Simulation summary

TlSrCrF6 (Imma, #74); r2SCAN+U; absolute value of the spin moment μ_S at the Cr site (SOC included) 2.39 μ_B; total spin moment (SOC included) 3.00 μB per formula unit